Computed values

Q: What does DFT (r2SCAN) give for MgFeB14 (Imma)?
A: The nearest-neighbour B–B distance is 1.72 Å, the distance between the nearest iron and boron atoms is 2.12 Å and the distance between the nearest magnesium and boron atoms is 2.38 Å.

Task: estimate the DFT (r2SCAN) result for CaZrNbIr2 (I-4m2).
Answer: nearest-neighbour Ir–Ir distance 2.56 Å, distance between the nearest niobium and iridium atoms 2.63 Å, distance between the nearest zirconium and iridium atoms 2.63 Å and distance between the nearest calcium and iridium atoms 3.43 Å